Calculated properties

r2SCAN+rVV10 predicts that Th(PO<sub>4</sub>)I (Pca2<sub>1</sub>, #29) has a cell volume (Z = 4) of 557.2 Å³.
BEEF-vdW gives intermetallic NiCu<sub>4</sub>Al<sub>2</sub> (I4mm, #107) a cell volume of 181.9 Å³ and a number of atoms in the cell of 14.
r2SCAN+rVV10 gives RbIO<sub>2</sub>Cl<sub>2</sub> (Cmcm, #63) a cell volume (24 atoms) of 648.2 Å³.
r2SCAN+rVV10 gives the yttrium aluminum nitride Y<sub>6</sub>AlN<sub>7</sub> (C2/m, #12) a cell volume of 386.4 Å³ and a number of atoms in the cell of 28.
r2SCAN gives the cesium potassium chromium iodide CsKCrI<sub>5</sub> (P4<sub>2</sub>mc, #105) a cell volume of 739.7 Å³ and a number of atoms in the cell of 16.
HSEsol predicts that K<sub>2</sub>CdSiS<sub>4</sub> (I-42m, #121) has a cell volume of 374.9 Å³ and a number of atoms in the cell of 16.
r2SCAN+D3(BJ) predicts that the hafnium tin sulfide HfSnS<sub>4</sub> (C2/c, #15) has a cell volume of 550.9 Å³, a number of formula units Z of 4 and a volume per atom of 22.95 Å³.
PBEsol gives the tungsten zirconium tantalum silicide WZr<sub>2</sub>TaSi<sub>4</sub> (Pmmm, #47) a cell volume (8 atoms) of 128.6 Å³ and a volume per atom of 16.08 Å³.
PBEsol gives Hf<sub>4</sub>CN<sub>3</sub> (Pm-3m, #221) a cell volume (8 atoms) of 92.68 Å³.
GFN1-xTB (tight binding) gives the molybdenum cobalt silicide MoCo<sub>3</sub>Si<sub>4</sub> (R3, #146) a cell volume (hexagonal axes) of 312.9 Å³, a number of formula units Z of 3 and a volume per atom of 13.04 Å³.
PBEsol gives GeSiCSn (R3m, #160) a cell volume (hexagonal axes, 12 atoms) of 220.6 Å³.
PET-OMat-S (machine-learned potential) gives PtNi4CuAl6 (Pm) a cell volume (Z = 1) of 152.2 Å³.
PBEsol+SOC predicts that the potassium tantalum aluminum oxide K<sub>2</sub>TaAlO<sub>6</sub> (I4/mmm, #139) has a cell volume of 237.2 Å³ and a number of atoms in the cell of 20.
r2SCAN+U gives ErCu(TeO3)2Br (P21/c, monoclinic) a cell volume of 738.3 Å³ and a number of atoms in the cell of 44.
r2SCAN predicts that rhodium diselenide (RhSe<sub>2</sub>) (P4<sub>2</sub>/mnm, #136) has a cell volume (Z = 2) of 124.1 Å³.
PBEsol gives the scandium bismuth telluride Sc<sub>3</sub>BiTe<sub>2</sub> (Immm, #71) a cell volume of 300.1 Å³ and a number of atoms in the cell of 12.